Computed values

Crystal	Space group	Case	lab value	Functional	Remark	Result
Sr3Al3Ge2SbO14	P321	-	-	r²SCAN	signs depend on the cell's orientation	optical-phonon contribution to the Pockels tensor element r11 0.72 pm/V; optical-phonon contribution to the Pockels tensor element r41 0.20 pm/V
SrLaAlS4	P21/m	electrons	-	r2SCAN + spin-orbit coupling	-	Seebeck coefficient at room temperature and a carrier concentration of 1e+18 cm⁻³ -442 uV/K; Seebeck coefficient at room temperature and a carrier concentration of 1e+19 cm⁻³ -248 uV/K; Seebeck coefficient at room temperature and a carrier concentration of 1e+20 cm⁻³ -89 uV/K; Seebeck coefficient at room temperature and a carrier concentration of 1e+21 cm⁻³ -20 uV/K
SrTi(BO3)2	R-3	(10-14) surface	-	r2SCAN+rVV10	-	specific surface energy 0.87 J m⁻²
AgGeAsO5	C2/c	neutral Ag vacancy, 32-atom cell, from the pure elements	-	r2SCAN+rVV10	-	formation energy E_f 1.00 eV
PdTl2	I4/mcm	-	-	r²SCAN	metallic, and in good metals electrons carry most of the heat	bulk/shear modulus ratio 3.89; longitudinal sound velocity 2.64 km/s; v_t 1.15 km/s; Debye-averaged speed of sound 1.30 km/s; Debye temperature T_D 137 K; κ_L,min 0.34 W/mK
HfTi4VN6	P4/mmm	-	-	HSE06	-	D(E) averaged from about 0.4 eV below to about 0.4 eV above E_F 0.385 states/eV per atom
SrBi2Al2O7	R32	-	-	r²SCAN	-	n_o 1.899; n (E ∥ c) 1.755
silver subfluoride (Ag2F)	P-3m1	neutral F vacancy, F-rich	-	r²SCAN	-	unrelaxed formation energy E_f 3.31 eV; ΔM_tot 0.0 Bohr magnetons
InAsS3	Pnma	In on As's site, in the growth that favours it most	-	r2SCAN+rVV10 with HSE06 band edges	further charges may be stable	ΔH_f (E_F = E_VBM + E_g/2) 0.37 eV
Pd3Ag	Cmmm	-	-	r²SCAN	-	C44 70.8 GPa; C55 27.2 GPa; C66 69.9 GPa
zirconium nitride fluoride	R-3m	-	-	r²SCAN	-	wavenumber ν̃ of the most intense IR line 536 cm^-1; IR intensity of the most intense mode 1813 km/mol; sum of IR intensities 3286 km/mol; largest ω_LO among the polar modes 742 cm^-1
Bi2HgO4	C2/m	-	-	r2SCAN+rVV10	-	mean atomic volume 16.4 Å^3/atom
ZrVCo	Imma	-	-	r²SCAN	-	EFG tensor eigenvalue V_zz for Zr -4.33 ×10²¹ V/m²; η of the EFG at Zr 0.99; magnitude of the Zr quadrupole coupling constant 18.4 MHz; position of the highest-frequency peak in the zirconium NQR spectrum 4.88 MHz; EFG tensor eigenvalue V_zz for V 1.06 ×10²¹ V/m²; η of the EFG at V 0.69
Nb2Mn3Ga	C2	-	-	r²SCAN	-	C44 93.1 GPa; C55 99.7 GPa; C66 93.4 GPa; C15 -1.6 GPa; C25 7.2 GPa; C35 -0.3 GPa
farringtonite (magnesium phosphate)	-	-	refractive index 1.544 (farringtonite, at 589 nm, middle principal value)	r²SCAN	-	optical permittivity ε_opt 2.39; lattice contribution to the permittivity ε_latt 2.85; index of refraction (n) 1.55; linear birefringence 0.015; sub-gap reflectivity R 0.046; electronic polarisability 12.0 Å³ per formula unit
Ba3Nb2S7	I4/mmm	-	-	r²SCAN	-	mean atomic volume 24.9 Å^3/atom
sulvanite-type copper tantalum selenide	P-43m	holes	-	HSE06 + spin-orbit coupling	-	Seebeck coefficient at 900 K and a carrier concentration of 1e+18 cm⁻³ 712 uV/K; Seebeck coefficient at 900 K and a carrier concentration of 1e+19 cm⁻³ 514 uV/K; Seebeck coefficient at 900 K and a carrier concentration of 1e+20 cm⁻³ 319 uV/K; Seebeck coefficient at 900 K and a carrier concentration of 1e+21 cm⁻³ 145 uV/K
nickel orthotitanate	Fd-3m	-	-	harmonic phonons (r2SCAN, with PBEsol+U's Born charges)	-	min ω_opt(Γ) (r2SCAN, < 0 if imaginary) 162 cm^-1; highest Γ-point phonon frequency without LO-TO splitting (r2SCAN) 749 cm^-1; lowest cell-doubling phonon frequency (r2SCAN, negative if imaginary) 112 cm^-1; phonon ω_min (r2SCAN, negative if imaginary, else 0) 0 cm^-1; highest r2SCAN phonon frequency 778 cm^-1; mean vibrational frequency from the r²SCAN functional 365 cm^-1
La2Au3Zn4Al	P-4m2	-	-	r²SCAN	-	volume-normalised absorption cross-section of a small spherical particle in water over 400–700 nm 24 μm²/μm³; volume-normalised absorption cross-section of a small spherical particle in water over 700–1350 nm 5.0 μm²/μm³
LaCoGa2	Cmcm	-	-	r²SCAN	-	mean atomic volume 19.6 Å^3/atom
NaAlSi2O6 jadeite	-	-	bulk modulus 143 GPa (clinopyroxene, adiabatic)	r²SCAN	-	incompressibility 139 GPa
amorphous Al69Ti31 oxide	-	-	-	r2SCAN+rVV10	a learned potential made the glass	phonon heat capacity C_v(500 K) in the harmonic approximation 0.934 kJ/(kg K); phonon heat capacity C_v(600 K) in the harmonic approximation 0.980 kJ/(kg K)
Ti4V2C3S3	C2/c	-	-	r²SCAN	-	EFG tensor eigenvalue V_zz for V 1.77 ×10²¹ V/m²; η of the EFG at V 0.49; magnitude of the V quadrupole coupling constant 2.22 MHz; position of the highest-frequency peak in the vanadium NQR spectrum 0.464 MHz
C6H4Cu2N4S2	P21/c	-	-	HSE06	-	calculated band gap 2.06 eV